First-principles data

When CaCl6GeNa2 [R3] (-0.75% biaxial strain parallel to (0001)) is calculated with PBEsol, the lowest optical-branch frequency at the BZ center (negative for an imaginary mode) is 76.79 cm⁻¹, the one-third of the trace of the high-frequency dielectric tensor is 3.334, the n_avg (long-wavelength limit, mean over directions) is 1.826 and the optical birefringence (extraordinary minus ordinary) is 0.013.